Computed values

Ni2Cu4Al in R3m, Cd substituting for Cu (site 2 of 4), 25% Cd | DFT (PBEsol) | density of states within about 0.4 eV of the Fermi level: 0.742 states/eV per atom | spin polarisation near the Fermi level: -8.09 % | net spin moment of the cell: 0.163 μB | largest spin moment on one atom: 0.158 μB
NaLiMoO4 in Cmcm | DFT (r2SCAN) | field gradient Vzz (Na): 0.51 ×10²¹ V/m² | field gradient's asymmetry (Na): 0.31 | quadrupole coupling size (Na): 1.28 MHz | highest NQR line (Na): 0.649 MHz | field gradient Vzz (Li): -0.20 ×10²¹ V/m² | field gradient's asymmetry (Li): 0.03
Zr₂Nb₄In₃C₃ in C2/c | DFT (r2SCAN) | field gradient Vzz (Zr): 3.64 ×10²¹ V/m² | field gradient's asymmetry (Zr): 0.40 | quadrupole coupling size (Zr): 15.5 MHz | highest NQR line (Zr): 4.51 MHz
Co2NiGe2 in R3m, +0.8% uniaxial strain along [11-20] | hybrid DFT (HSE06) | density of states within about 0.2 eV of the Fermi level: 0.339 states/eV per atom | energy relative to the unstrained cell: 0.436 meV/atom | uniaxial stress, positive in tension: 1.477 GPa
ZnTe₀.₁₈₇₅Se₀.₈₁₂₅/Cd₀.₁₂₅Zn₀.₈₇₅Se interface, (110) orientation, at the in-plane lattice constant of MgS | HSE06 + spin-orbit coupling | electron barrier from the first layer into the second: -0.194 eV | hole barrier from the first layer into the second: 0.318 eV | computed first layer's gap: 2.019 eV | computed second layer's gap: 2.143 eV
Mg₄CdTe₅ in P3m1 | r2SCAN and r2SCAN+rVV10 | electronic permittivity: 5.37 | ionic permittivity: 2.39 | refractive index: 2.32 | birefringence: 0.003 | reflectance below the gap: 0.158 | electronic polarisability: 47.6 Å³ per formula unit
Sc₃CoAg₂ in Cmmm | DFT (r2SCAN) | net magnetic moment: 0.00 μB per atom
Cu on AlAs(110) | DFT (r2SCAN) | interface energy: 1.19 J/m²
Ba₂VO₄ in P2₁/c | DFT (r2SCAN) | volume: 17.3 Å³ per atom
MgPdPt₂O₆ in Cmmm, H at an interstitial site, atomic chemical potentials pinned by the products of host decomposition | r2SCAN with HSE06 band edges (remark: further charges may be stable) | formation energy with Fermi level at valence band top (charge +1): 0.47 eV
Ti₆Bi₂O in C2/m | DFT (PBEsol) | formation energy: -0.69 eV per atom
Ba15MoP48 in P1 | r2SCANh (remark: the magnetic order is undecided) | net magnetic moment: 0.03 μB per atom